Crystal  Symmetry  Functional  Result
VNb3C2P2  P3m1  HSE06  volume of the unit cell (Z = 1) 101.9 Å³
Sn2HfGeN4  No. 8  PBE  volume of the conventional unit cell 253.0 Å³; number of atoms in the cell 16
BiSc4TeSe2  No. 10  r2SCAN  unit cell volume (Z = 1) 185.2 Å³
Hg4ZnTe5 (mercury zinc telluride)  No. 119  LDA  volume of the conventional unit cell 644.9 Å³; number of formula units Z 2
HgSnSTe  No. 119  r2SCAN  volume of the conventional unit cell 423.5 Å³; number of formula units Z 4
KLiNb2O6 (potassium lithium niobium oxide)  No. 146  PBEsol  cell volume V (hexagonal axes) 372.3 Å³; number of formula units Z 3
PbGe4SeTe4  No. 139  PET-MAD-S 1.6 (machine-learned potential)  unit cell volume 549.2 Å³; number of atoms in the cell 20
PbFeO4 (lead iron oxide)  No. 13  r2SCAN+U  unit cell volume (Z = 2) 138.6 Å³; volume per atom 11.55 Å³